compound & symmetry & case & method & remark & result \\
\hline
ordered Ga$_{0.5}$Al$_{0.5}$N & Pmc2$_1$, no. 26 & magnesium substituting for aluminum ($\mathrm{Mg_{Al}}$) & HSE & further charges may be stable & ε(0/-) − E$_v$ 0.50 eV; E$_c$ − ε(0/-) 3.88 eV \\
Bi$_6$GeTe$_{10}$ & R-3m, no. 166 & tellurium vacancy ($\mathrm{V_{Te}}$), multiplicity 6, Wyckoff letter c, fractional position 0, 0, 0.18 & r2SCAN+rVV10 with HSE06 band edges & further charges may be stable & ε(2+/0) − E$_v$ 0.30 eV; E$_c$ − ε(2+/0) 0.62 eV; ε(0/2-) − E$_v$ 0.74 eV; E$_c$ − ε(0/2-) 0.18 eV \\